Computed values

Within DFT-PBE, CoCu3AgCd3 (space group P4mm) (remark: not the ground state) is found to have a conventional cell volume of 127.5 Å³ and a number of atoms in the cell of 8.
Within DFT-PBEsol, La3SnSb2 (space group Immm) is found to have a volume of the conventional unit cell (12 atoms) of 402.8 Å³.
Within DFT-r2SCAN, BaMn3Se4 (space group P3121) is found to have a volume of the conventional unit cell of 727.7 Å³ and a number of atoms in the cell of 24.
Within MACE-MPA-0 (machine-learned potential), Fe2Pd7 (space group Fmmm) is found to have a unit-cell volume of 533.8 Å³ and a number of atoms in the cell of 36.
Within r2SCAN+D3(BJ), RbNaTeCl6 (space group P312) is found to have a unit-cell volume of 290.1 Å³ and a number of formula units Z of 1.
Within DFT-r2SCAN, MgZn4O5 (space group Immm) is found to have a unit-cell volume of 192.7 Å³, a number of formula units Z of 2 and a volume per atom of 9.636 Å³.
Within DFT-r2SCAN, AgHgSbS3 (space group Cmc21) is found to have a volume of the unit cell of 598.3 Å³, a number of atoms in the cell of 24 and a volume per atom of 24.93 Å³.
Within PET-MAD-S 1.6 (machine-learned potential), AlRh6Si4 (space group P-6m2) is found to have a conventional cell volume (Z = 1) of 152.2 Å³.
Within PET-MAD-S 1.6 (machine-learned potential), ReSTe (space group F-43m) is found to have a unit cell volume of 1023 Å³ and a number of formula units Z of 16.
GdTaO4 (space group P2/c) was studied in DFT-PBEsol, where its volume of the unit cell equals 149.5 Å³ and its number of formula units Z equals 2.
Within r2SCAN+rVV10, C12H12IN3O (space group P-1) is found to have a volume of the conventional unit cell (Z = 2) of 584.6 Å³.
Within DFT-r2SCAN, cubic double perovskite PMW is found to have a unit cell volume (40 atoms) of 506.4 Å³.
Within DFT-PBEsol, LiScNbS4 (space group P2/m) is found to have a volume of the unit cell of 128.8 Å³ and a number of formula units Z of 1.
Within DFT-r2SCAN, Rb3Y2(BO3)3 (space group Pna2_1) is found to have a unit-cell volume (68 atoms) of 1020 Å³.
Within DFT-r2SCAN, WGeC2 (space group P3m1) is found to have a cell volume V (4 atoms) of 50.05 Å³.
Within DFT-r2SCAN, VCr2AlB4 (space group Pmmm) is found to have a unit cell volume of 69.67 Å³ and a number of atoms in the cell of 8.
Within PET-OMat-S+D3(BJ) (machine-learned potential), InGa3Al2As6 (space group C2) is found to have a cell volume (24 atoms) of 569.3 Å³.
Within r2SCAN+D3(BJ), Ga2SSe (space group P-6m2) is found to have a cell volume (8 atoms) of 184.2 Å³.
Within DFT-PBEsol, silver indium diselenide (AgInSe2) (space group P2_1) is found to have a unit cell volume of 439.2 Å³ and a number of atoms in the cell of 16.
Within BLYP, HfMnIrSn (space group F-43m) is found to have a unit cell volume of 274.8 Å³ and a number of atoms in the cell of 16.
Ga3PSb2 (space group I-4m2) was studied in DFT-HSE06, where its unit-cell volume (12 atoms) equals 310.4 Å³.
Within MEAM (force field), CrNi5 (space group P4/mmm) is found to have a cell volume V (Z = 1) of 66.53 Å³.
Within DFT-PBEsol, Hf3NiP (space group Cmcm) is found to have a unit cell volume (20 atoms) of 361.6 Å³.
Within PET-OMat-S (machine-learned potential), NaGeP (space group R3m) is found to have a volume of the unit cell (hexagonal axes, 9 atoms) of 200.0 Å³.
Within DFT-r2SCAN, InGa2Sc3N6 (space group Amm2) is found to have a unit-cell volume (Z = 2) of 309.2 Å³.
Within DFT-r2SCAN, La2MnIrN4 (space group I4/mmm) is found to have a unit-cell volume (16 atoms) of 220.3 Å³.
Within DFT-PBEsol, Pd7Pb8 (space group P2/m) is found to have a conventional cell volume of 323.3 Å³, a number of formula units Z of 1 and a volume per atom of 21.55 Å³.
HfNiPdPt (space group Pmmm) was studied in DFT-r2SCAN, where its volume of the unit cell equals 59.64 Å³, its number of atoms in the cell equals 4 and its volume per atom equals 14.91 Å³.
Within MACE-MPA-0 (machine-learned potential), orthorhombic tridymite (silicon dioxide) (space group C222_1) is found to have a unit cell volume (Z = 8) of 378.9 Å³.
Within DFT-r2SCAN, LaCuSb (space group P6_3/mmc) is found to have a cell volume of 298.2 Å³ and a number of formula units Z of 4.
Within DFT-PBEsol, Sr3SeTe2 (space group Immm) is found to have a volume of the unit cell (Z = 2) of 407.0 Å³.
Ag2InF6 (space group P321) was studied in DFT-r2SCAN, where its volume of the unit cell equals 410.1 Å³ and its number of formula units Z equals 3.